Task: estimate the MACE-MPA-0 (machine-learned potential) result for monoclinic ScBiO3 in #14.
Answer: volume of the conventional unit cell 291.4 Å³ and number of atoms in the cell 20

Q: What does r²SCAN give for BaCaScTaO6 in F-43m?
A: The cell volume V is 536.9 Å³, the number of atoms in the cell is 40 and the volume per atom is 13.42 Å³.

Q: What does PBE give for Lu3NTe3 in P-62m?
A: The unit cell volume (Z = 1) is 191.4 Å³.

Q: What does PBEsol give for monoclinic Fe8CoNi3 in #12?
A: The unit cell volume is 266.3 Å³ and the number of formula units Z is 2.

Q: What does PBEsol give for SnPbHg6Se6Te2 in Pm?
A: The unit-cell volume (16 atoms) is 399.1 Å³.

Q: What does LDA give for trigonal Si2CGe in #156?
A: The unit cell volume is 58.51 Å³, the number of formula units Z is 1 and the volume per atom is 14.63 Å³.

Task: estimate the PBE result for hexagonal InScO3 in #194.
Answer: unit cell volume 132.3 Å³ and number of atoms in the cell 10

Task: estimate the r²SCAN result for rhombohedral VTaO4 in #166.
Answer: volume of the conventional unit cell (hexagonal axes) 176.4 Å³ and number of formula units Z 3